| formula | symmetry | system | method | remark | result |
|---|---|---|---|---|---|
| tetragonal V₄NiRh₄ | I4/mmm | - | r2SCAN | - | electric field gradient (EFG) Vzz at vanadium nuclei -0.60 ×10²¹ V/m²; V-site field-gradient asymmetry parameter 0.76; V quadrupolar coupling constant CQ (absolute value) 0.755 MHz; highest V NQR frequency 0.152 MHz; electric field gradient (EFG) Vzz at nickel nuclei -0.43 ×10²¹ V/m²; Ni-site field-gradient asymmetry parameter 0.10 |
| Na4Ag3Cl8 | C2/m | - | HSE06 | - | largest magnitude of the magnetisation integrated over one Ag-centred atomic sphere 0.16 μB |
| rhombohedral Mg₂SeBr₂ | R3̄m | - | r2SCAN+rVV10 | - | ΔHf -1.61 eV/atom |
| tetragonal Ba₂MnPt₃Sn₄ | P4̄m2 | - | r2SCAN | - | mean atomic volume 24.6 Å³ per atom |
| rhombohedral Sc₄RhGa₂Al | R3̄m | - | r2SCAN | - | worst-axis ρ0λ 20.3 ×10⁻¹⁶ Ω m² |
| monoclinic Cs₂Cu₃TiF₁₂ | P2₁/c | - | r2SCAN | - | DOS effective mass md* of the conduction band 9.4 m₀; effective density of states for electrons at T = 300 K 7.3e+20 cm⁻³; gap to the next-higher conduction band in the same spin channel 0.16 eV; mh 11 m₀; hole density-of-states effective mass 12 m₀; VB effective density of states at 300 K 1.1e+21 cm⁻³ |
| triclinic C₁₆H₂₀Cl₂NiO₁₀ | P1̄ | - | r2SCAN+rVV10 | - | elastic constant C45 2.1 GPa; elastic constant C46 0.3 GPa; elastic constant C56 -3.6 GPa |
| orthorhombic Li₂(OH)At | Pnma | - | r2SCAN | - | electric field gradient (EFG) Vzz at lithium nuclei 0.21 ×10²¹ V/m²; Li-site field-gradient asymmetry parameter 0.88; Li quadrupolar coupling constant CQ (absolute value) 0.206 MHz; highest Li NQR frequency 0.115 MHz; electric field gradient (EFG) Vzz at oxygen nuclei 12.5 ×10²¹ V/m²; O-site field-gradient asymmetry parameter 0.06 |
| TiHf3S5Se3 | P3m1 | - | r2SCAN+rVV10 | - | mean atomic volume 23.0 Å³ per atom |
| tetragonal LaAuGa₆ | P4/mmm | at p = 15 GPa | HSE06 | - | theoretical bandgap energy 0.00 eV |
| rhombohedral Na₃CuFe₃O₈ | R3̄m | - | HSE06 | - | largest magnitude of the magnetisation integrated over one Fe-centred atomic sphere 4.02 μB; largest magnitude of the magnetisation integrated over one Cu-centred atomic sphere 1.06 μB; largest magnitude of the magnetisation integrated over one O-centred atomic sphere 0.39 μB |
| trigonal GaAl₃N₃As | P3m1 | (0001)-plane biaxial strain: -1.6% | LDA | doubtful | total energy per atom referenced to zero strain 5.156 meV per atom |
| tetragonal SrRu₂As₂ | I4/mmm | - | r2SCAN | - | mean atomic volume 19.9 Å³ per atom |
| Sc4P3S | Cmmm | - | r2SCAN | - | real relative permittivity (n² − k²) at 633 nm 8.2; ε2 at 633 nm 7.9 |
| tetragonal NbP(001)/cubic GaP(100) | - | - | r2SCAN+rVV10 | - | shortest nearest-neighbor distance across the interface 2.37 Å |
| rhombohedral YZnPO | R3̄m | yttrium-on-zinc antisite defect | r2SCAN with HSE06 band edges | - | number of unpaired electrons in the +1 charge state 0.00; number of unpaired electrons in the 0 charge state 1; number of unpaired electrons in the -1 charge state 0.00; number of unpaired electrons in the -2 charge state 1 |